{"formula": "monoclinic VO₂F", "sg": "Cc, No. 9", "xc": "r2SCAN, of the electrons alone, at long wavelengths", "n": 2.186, "double refraction": 0.482}
{"formula": "trigonal LuCuS₂", "sg": "P3m1, No. 156", "xc": "r2SCAN, of the electrons alone, at long wavelengths", "n": 2.771, "double refraction": 0.047}
{"formula": "monoclinic Na₂TiO₃", "sg": "C2/m, No. 12", "xc": "r2SCAN, of the electrons alone, at long wavelengths", "n": 1.990, "double refraction": 0.331}
{"formula": "AgCa2LaS4", "sg": "Cmmm", "xc": "r2SCAN, of the electrons alone, at long wavelengths", "n": 2.370, "double refraction": 0.048}
{"formula": "CsLuF4", "sg": "P21/c", "xc": "r2SCAN, of the electrons alone, at long wavelengths", "n": 1.477, "double refraction": 0.008}
{"formula": "orthorhombic SrLa₂Ti₃O₁₀", "sg": "Cmcm, No. 63", "xc": "r2SCAN, of the electrons alone, at long wavelengths", "n": 2.224, "double refraction": 0.124}
{"formula": "rhombohedral BaTiF₆", "sg": "R3̄m, No. 166", "xc": "r2SCAN, of the electrons alone, at long wavelengths", "n": 1.590, "double refraction": 0.042}
{"formula": "aragonite-type PbCO₃", "xc": "r2SCAN, of the electrons alone, at long wavelengths", "n": 1.961, "double refraction": 0.269, "measured": "refractive index = 2.08 (cerussite, at 589 nm), size of the birefringence = 0.274 (cerussite, single crystal, natural gem mineral)"}
{"formula": "cubic TaPtIn", "sg": "F4̄3m, No. 216", "xc": "r2SCAN, of the electrons alone", "n": 4.421, "double refraction": 0.000}
{"formula": "NaOH", "sg": "Cmcm", "xc": "r2SCAN, of the electrons alone, at long wavelengths", "n": 1.525, "double refraction": 0.031, "measured": "refractive index = 1.472 (orthorhombic, at 589 nm, greatest principal value)"}
{"formula": "orthorhombic BiCu₂SbSe₄", "sg": "Pmn2₁, No. 31", "xc": "r2SCAN, of the electrons alone, at long wavelengths", "n": 3.509, "double refraction": 0.172}
{"formula": "orthorhombic Cd(IO₃)₂", "sg": "Pca2₁, No. 29", "xc": "r2SCAN, of the electrons alone, at long wavelengths", "n": 2.015, "double refraction": 0.076}
{"formula": "tetragonal K₂TlAlTe₄", "sg": "I4̄2m, No. 121", "xc": "PBEsol, of the electrons alone", "n": 2.999, "double refraction": 0.590}
{"formula": "Cs2Ca2W3O12", "sg": "P213", "xc": "r2SCAN, of the electrons alone, at long wavelengths", "n": 1.626, "double refraction": 0.000}
{"formula": "trigonal ZrV₂O₆Cl₂", "sg": "P3̄m1, No. 164", "xc": "r2SCAN, of the electrons alone, at long wavelengths", "n": 1.969, "double refraction": 0.044}
{"formula": "rhombohedral MgHfF₆", "sg": "R3̄, No. 148", "xc": "r2SCAN, of the electrons alone, at long wavelengths", "n": 1.406, "double refraction": 0.001}
{"formula": "orthorhombic KBeScTe₃", "sg": "Cmcm, No. 63", "xc": "r2SCAN, of the electrons alone, at long wavelengths", "n": 2.607, "double refraction": 0.662}
{"formula": "berlinite-type GaPO₄", "xc": "r2SCAN, of the electrons alone, at long wavelengths", "n": 1.613, "double refraction": 0.018, "measured": "refractive index = 1.603 (quartz type, at 589 nm)"}
{"formula": "tetragonal K₂NbSbO₆", "sg": "I4/mmm, No. 139", "xc": "HSE06, of the electrons alone, at long wavelengths", "n": 2.060, "double refraction": 0.014}
{"formula": "tetragonal PbTiO3", "sg": "P4mm", "xc": "r2SCAN, of the electrons alone, at long wavelengths", "n": 2.437, "double refraction": 0.065, "measured": "refractive index = 2.75 (tetragonal, at 589 nm)"}
{"formula": "RbBiF6", "sg": "R-3", "xc": "r2SCAN, of the electrons alone, at long wavelengths", "n": 1.489, "double refraction": 0.018}
{"formula": "monoclinic Na₂LiNbO₄", "sg": "P2/c, No. 13", "xc": "r2SCAN, of the electrons alone, at long wavelengths", "n": 1.851, "double refraction": 0.210}
{"formula": "Na3Sc(BO3)2", "sg": "P21/c", "xc": "r2SCAN, of the electrons alone, at long wavelengths", "n": 1.673, "double refraction": 0.083}
{"formula": "LiCaSb", "sg": "P63mc", "xc": "r2SCAN, of the electrons alone, at long wavelengths", "n": 3.059, "double refraction": 0.274}